First-principles data

Within DFT (r2SCAN), CeY3S6 (P21/m) is found to have a max. atomic-sphere spin moment ms of 0.99 Bohr magnetons.

FeMgAs (P4/nmm, #129) was studied in DFT (r2SCAN), where its max. atomic-sphere spin moment ms equals 2.90 Bohr magnetons.

WCoTeO6 (P21212, #18) was studied in r2SCAN+U+rVV10, where its max. atomic-sphere spin moment ms equals 2.62 Bohr magnetons, its average spin splitting in the highest 1 eV of occupied states equals 0.026 eV, its mean spin-splitting energy over the first 1 eV of the unoccupied bands equals 0.032 eV and its energy by which the best altermagnetic configuration is favored over the best non-altermagnetic one equals 0.0 meV per magnetic atom.

Ir5Mn (Amm2, #38) was studied in DFT (r2SCAN), where its max. atomic-sphere spin moment ms equals 3.45 Bohr magnetons.

Pd3NiO6 (Cmmm, #65) was studied in r2SCAN+U, where its max. atomic-sphere spin moment ms equals 1.72 Bohr magnetons.

Mo5PaO16 (P2, #3) was studied in r2SCAN+U, where its max. atomic-sphere spin moment ms equals 0.43 Bohr magnetons.

Within r2SCAN+U, CuSbO3F (P-1) is found to have a max. atomic-sphere spin moment ms of 0.71 Bohr magnetons.

Within r2SCAN+U, Mo2VFrO8 (P-3m1, #164) is found to have a max. atomic-sphere spin moment ms of 1.47 Bohr magnetons.

Within DFT (r2SCAN), FeLa2BaN4 (Cmcm, #63) is found to have a max. atomic-sphere spin moment ms of 2.47 Bohr magnetons.

Within DFT (r2SCAN), CuF3 (P6322, #182) is found to have a max. atomic-sphere spin moment ms of 1.12 Bohr magnetons, an average spin splitting in the highest 1 eV of occupied states of 0.029 eV, a mean spin-splitting energy over the first 1 eV of the unoccupied bands of 0.067 eV and an energy by which the best altermagnetic configuration is favored over the best non-altermagnetic one of 39 meV per magnetic atom.

CrMoC (P21/c, #14) was studied in DFT (r2SCAN), where its max. atomic-sphere spin moment ms equals 1.87 Bohr magnetons and its energy by which the best altermagnetic configuration is favored over the best non-altermagnetic one equals -8.4 meV per magnetic atom.

MnBa2Br6 (P21/c, #14) was studied in r2SCAN+U+rVV10, where its max. atomic-sphere spin moment ms equals 4.53 Bohr magnetons, its average spin splitting in the highest 1 eV of occupied states equals 0.010 eV, its mean spin-splitting energy over the first 1 eV of the unoccupied bands equals 0.011 eV and its energy by which the best altermagnetic configuration is favored over the best non-altermagnetic one equals 0.3 meV per magnetic atom.

Within DFT (r2SCAN), Y3Co7Si2 (R-3m) is found to have a max. atomic-sphere spin moment ms of 1.85 Bohr magnetons.

Within DFT (r2SCAN), Al2Au3Mn (Cmmm, #65) is found to have a max. atomic-sphere spin moment ms of 4.11 Bohr magnetons.

La2CoIr (Amm2) was studied in DFT (r2SCAN), where its max. atomic-sphere spin moment ms equals 1.60 Bohr magnetons.

Within DFT (r2SCAN), Cr2CoSe3S (Cm, #8) is found to have a max. atomic-sphere spin moment ms of 2.72 Bohr magnetons.